compound	space group	method	result
HgTl	Pm-3m	r²SCAN	plasma frequency 8.29 eV; rms Fermi velocity 11.8 ×10⁵ m/s; resistivity times mean free path 8.98 ×10⁻¹⁶ Ω m²
hexagonal Y3Mg3Rh2Ag intermetallic	P-62m	r²SCAN	plasma frequency 3.19 eV; rms Fermi velocity 3.67 ×10⁵ m/s; resistivity times mean free path 20.5 ×10⁻¹⁶ Ω m²; lowest plasma frequency 2.70 eV; highest plasma frequency 3.99 eV; resistivity times mean free path along best axis 12.0 ×10⁻¹⁶ Ω m²
monoclinic In4Bi5 intermetallic	C2/m	r²SCAN+rVV10	plasma frequency 6.66 eV; rms Fermi velocity 9.59 ×10⁵ m/s; resistivity times mean free path 11.6 ×10⁻¹⁶ Ω m²; lowest plasma frequency 5.88 eV; highest plasma frequency 7.51 eV; resistivity times mean free path along best axis 9.84 ×10⁻¹⁶ Ω m²
rhombohedral Sc4Pd2AuGa intermetallic	R-3m	r²SCAN	plasma frequency 4.69 eV; rms Fermi velocity 4.97 ×10⁵ m/s; resistivity times mean free path 11.6 ×10⁻¹⁶ Ω m²; lowest plasma frequency 4.30 eV; highest plasma frequency 4.87 eV; resistivity times mean free path along best axis 11.0 ×10⁻¹⁶ Ω m²
monoclinic Pd5Cu2Ag5 intermetallic	C2/m	r²SCAN	plasma frequency 5.74 eV; rms Fermi velocity 7.80 ×10⁵ m/s; resistivity times mean free path 12.2 ×10⁻¹⁶ Ω m²; lowest plasma frequency 5.49 eV; highest plasma frequency 6.01 eV; resistivity times mean free path along best axis 11.4 ×10⁻¹⁶ Ω m²
Co5Ni4Ir	P1	r²SCAN	plasma frequency 4.44 eV; rms Fermi velocity 3.38 ×10⁵ m/s; resistivity times mean free path 11.4 ×10⁻¹⁶ Ω m²; lowest plasma frequency 4.28 eV; highest plasma frequency 4.54 eV; resistivity times mean free path along best axis 10.0 ×10⁻¹⁶ Ω m²
orthorhombic Mg5ZrIr6 intermetallic	Cmmm	r²SCAN	plasma frequency 6.57 eV; rms Fermi velocity 8.32 ×10⁵ m/s; resistivity times mean free path 9.86 ×10⁻¹⁶ Ω m²; lowest plasma frequency 6.31 eV; highest plasma frequency 6.86 eV; resistivity times mean free path along best axis 9.12 ×10⁻¹⁶ Ω m²
tetragonal Ni7AlAs2Te2	I4/mmm	r²SCAN	plasma frequency 4.67 eV; rms Fermi velocity 6.37 ×10⁵ m/s; resistivity times mean free path 15.5 ×10⁻¹⁶ Ω m²; lowest plasma frequency 1.63 eV; highest plasma frequency 5.60 eV; resistivity times mean free path along best axis 11.1 ×10⁻¹⁶ Ω m²
tetragonal La2Rh4PdSn3 intermetallic	P-4m2	r²SCAN	plasma frequency 2.59 eV; rms Fermi velocity 3.12 ×10⁵ m/s; resistivity times mean free path 25.9 ×10⁻¹⁶ Ω m²; lowest plasma frequency 1.82 eV; highest plasma frequency 2.90 eV; resistivity times mean free path along best axis 20.7 ×10⁻¹⁶ Ω m²
tetragonal Sr2MgZn2 intermetallic	P4/mbm	r²SCAN	plasma frequency 4.03 eV; rms Fermi velocity 4.55 ×10⁵ m/s; resistivity times mean free path 15.9 ×10⁻¹⁶ Ω m²; lowest plasma frequency 3.77 eV; highest plasma frequency 4.50 eV; resistivity times mean free path along best axis 13.5 ×10⁻¹⁶ Ω m²
orthorhombic TaVCo intermetallic	Amm2	r²SCAN	plasma frequency 1.51 eV; rms Fermi velocity 1.18 ×10⁵ m/s; resistivity times mean free path 27.7 ×10⁻¹⁶ Ω m²; lowest plasma frequency 1.41 eV; highest plasma frequency 1.58 eV; resistivity times mean free path along best axis 25.7 ×10⁻¹⁶ Ω m²
orthorhombic La2PdPtAl2 intermetallic	Pmc2_1	r²SCAN	plasma frequency 2.36 eV; rms Fermi velocity 3.42 ×10⁵ m/s; resistivity times mean free path 34.2 ×10⁻¹⁶ Ω m²; lowest plasma frequency 1.82 eV; highest plasma frequency 2.74 eV; resistivity times mean free path along best axis 29.5 ×10⁻¹⁶ Ω m²